Calculated properties

We ran LDA on orthorhombic HfSn₂SiO₈ (#65) and found that its cell volume (Z = 2) is 258.7 Å³ and its volume per atom is 10.78 Å³.
When monoclinic W₇Ag₂₆O₃₄ (#5) is calculated with HSE06, the unit cell volume (134 atoms) is 2190 Å³.